Calculated properties

Sc2O2ClI (P4mm); PBEsol; unit-cell volume 111.5 Å³; number of atoms in the cell 6; volume per atom 18.59 Å³
SnSi3 (Cmcm); PBEsol; unit-cell volume 369.2 Å³; number of formula units Z 4; volume per atom 23.07 Å³
Pr2Fe12Si7 (P-6); PBE; unit-cell volume (21 atoms) 281.2 Å³
LaTaO2F4 (C2/m); r2SCAN+rVV10; unit-cell volume (48 atoms) 758.4 Å³
In2BP3 (Imm2); optB88-vdW; unit-cell volume 247.3 Å³; number of atoms in the cell 12; volume per atom 20.61 Å³
Ag4Hg2Ge2Te3SSe4 (P1); PBEsol; unit-cell volume 435.6 Å³; number of atoms in the cell 16; volume per atom 27.23 Å³
Bi2Te3 (R-3m); PET-MAD-S 1.6+D3(BJ) (machine-learned potential); unit-cell volume (hexagonal axes) 525.1 Å³; number of atoms in the cell 15
Mg15MoSi16O48 (Cm); r2SCAN; unit-cell volume (160 atoms) 1317 Å³
Pd8SbI (P-4); PBE; unit-cell volume (10 atoms) 176.9 Å³
PbSi4C5 (R3m); LDA; unit-cell volume (hexagonal axes, Z = 3) 346.8 Å³
Cu2In2SnSb (P-4m2); SevenNet-0 (machine-learned potential); unit-cell volume 135.9 Å³; number of formula units Z 1
BaSrH4 (P4/mmm); PBEsol; unit-cell volume 110.2 Å³; number of formula units Z 1
Re3Pt12Ni (P4/mmm); PET-OMat-S (machine-learned potential); unit-cell volume 243.7 Å³; number of formula units Z 1; volume per atom 15.23 Å³
CaAl2ThO6 (Pmn21); r2SCAN; unit-cell volume 209.4 Å³; number of atoms in the cell 20
NiGaTeO6 (P-31c); r2SCAN+U; unit-cell volume 191.9 Å³; number of atoms in the cell 18; volume per atom 10.66 Å³
NaLiHgZnGa2S6 (C2); HSE06; unit-cell volume (24 atoms) 529.9 Å³
YNbN2 (P63/mmc); MS-B86bl; unit-cell volume (Z = 2) 97.53 Å³; volume per atom 12.19 Å³
Nb5Co9Ga3Ge2 (R3m); r2SCAN; unit-cell volume (hexagonal axes) 763.2 Å³; number of atoms in the cell 57; volume per atom 13.39 Å³
Hf2CuGe (P4/mmm); LDA; unit-cell volume 65.56 Å³; number of formula units Z 1
SnSiO4 (F-43m); PBE; unit-cell volume 547.1 Å³; number of formula units Z 4
SrAuCl (P4/nmm); r2SCAN+rVV10; unit-cell volume 164.8 Å³; number of formula units Z 2
Hf2ZrGeO8 (I-42m); r2SCAN; unit-cell volume 261.1 Å³; number of atoms in the cell 24
ZrPd2Ga (Fm-3m); PBEsol; unit-cell volume 258.2 Å³; number of atoms in the cell 16
L12 Fe3Pd (Pm-3m); r2SCAN; unit-cell volume 52.12 Å³; number of atoms in the cell 4